r2SCAN with HSE06 band edges gives an In antisite on the Rb site in triclinic Rb<sub>2</sub>In<sub>2</sub>Te<sub>6</sub>O<sub>16</sub> [P-1, No. 2] (remark: further charges may be stable) a zero phonon line (electron capture at charge +1) of 2.57 eV, a relaxation energy (electron capture at charge +1) of 1.40 eV, a mean phonon energy (electron capture at charge +1) of 36 meV, a classical barrier to nonradiative capture (electron capture at charge +1) of 0.24 eV, an emission peak if radiative (electron capture at charge +1) of 1.17 eV and an emission width at 300 K (electron capture at charge +1) of 0.68 eV. DFT (r2SCAN) gives BaAu3GaAl [Cmcm] a resistivity times mean free path along worst axis of 23.5 ×10⁻¹⁶ Ω m². r2SCAN with HSE06 band edges predicts that Mn on Be's site in SrBe2N2 [I4/mcm] (remark: further charges may be stable) has an emission width at 300 K (hole capture at charge 0) of 0.58 eV. DFT (PBEsol) gives rhombohedral ordered Sn<sub>0.25</sub>Ge<sub>0.75</sub> [R3m, No. 160] ((0001) in-plane biaxial strain of +1.5%, no out-of-plane cell relaxation) a density of states within about 0.2 eV of the Fermi level of 0.078 states/eV per atom, an energy relative to the unstrained cell of 4.785 meV/atom and a mean in-plane stress, positive in tension of 2.022 GPa. DFT (r2SCAN) gives tetragonal PdSr<sub>2</sub>Ba<sub>2</sub> [P4/mmm, No. 123] a volume of 50.1 Å³ per atom. DFT (r2SCAN) gives monoclinic In<sub>4</sub>Ba<sub>3</sub>Ge<sub>2</sub> [C2/m, No. 12] a field gradient Vzz (Ge) of -5.84 ×10²¹ V/m², a field gradient's asymmetry (Ge) of 0.04, a quadrupole coupling size (Ge) of 27.7 MHz and a highest NQR line (Ge) of 4.61 MHz. DFT (r2SCAN) predicts that amorphous Si59Ta36Sr5 oxynitride with 22% N (remark: a learned potential made the glass) has a formation energy of -2.446 eV/atom. r2SCAN+rVV10 predicts that monoclinic Sc<sub>5</sub>Se<sub>5</sub>S<sub>2</sub> [C2/m, No. 12] has a volume of 21.1 Å³ per atom. r2SCAN with HSE06 band edges predicts that La vacancy in Ba2LaSbO6 [R-3] has a unpaired electrons (charge +3) of 0.00, a unpaired electrons (charge +2) of 1, a unpaired electrons (charge 0) of 1, a unpaired electrons (charge -1) of 0.00 and a unpaired electrons (charge -3) of 0.00. DFT (PBEsol) predicts that the (110) surface of Ti2CO [I41/amd] (4.5 Å film) has a density of states within about 0.2 eV of the Fermi level of 0.546 states/eV per atom. r2SCAN+rVV10 gives triclinic C<sub>16</sub>H<sub>8</sub>N<sub>4</sub>O<sub>4</sub> [P-1, No. 2] an energy above hull of 221 meV/atom, a cohesive energy of 5.60 eV/atom and a density of 1.75 g/cm³. DFT (r2SCAN) predicts that monoclinic MgP<sub>2</sub>O<sub>6</sub> [C2/c, No. 15] has a nearest neighbours (P–O) of 1.48 Å and a nearest neighbours (Mg–O) of 2.01 Å.